Simulation summary

According to r²SCAN, SrPtP6 in C2/m has a unit cell volume (Z = 2) of 348.3 Å³ and a volume per atom of 21.77 Å³.

At the PBE level, Pb3Sn2S5 in C2/m shows a conventional cell volume (20 atoms) of 525.1 Å³.

At the r²SCAN level, Lu₃ScSb₄ in Pm-3m shows a unit cell volume of 219.5 Å³ and a number of atoms in the cell of 8.

According to PBEsol, wurtzite BeS has a volume of the conventional unit cell (4 atoms) of 56.79 Å³.

At the PET-OMAD-S (machine-learned potential) level, TaSiC₂ in P-4m2 shows a unit cell volume of 97.39 Å³ and a number of formula units Z of 2.

At the HSE06 level, K₂AgIrCl₆ in P-3m1 shows a cell volume V of 290.0 Å³ and a number of atoms in the cell of 10.

According to Stillinger-Weber (force field), Cd₅HgS₃Te₃ in P3m1 has a cell volume V of 349.5 Å³, a number of atoms in the cell of 12 and a volume per atom of 29.13 Å³.

At the r²SCAN level, ZnSc₂SnN₄ in I-4 shows a unit cell volume of 223.5 Å³ and a number of atoms in the cell of 16.

According to PBEsol, WAlO₄ in C2/m has a conventional cell volume (Z = 4) of 237.8 Å³.

According to r²SCAN, Be₄Si₃BC₃N in P3m1 has a unit cell volume (12 atoms) of 104.3 Å³.

According to LDA, Ga₂AlP₃ in C222₁ has a cell volume (Z = 4) of 475.6 Å³ and a volume per atom of 19.82 Å³.

At the WC level, ZrIrBi in F-43m shows a unit cell volume of 264.2 Å³, a number of atoms in the cell of 12 and a volume per atom of 22.02 Å³.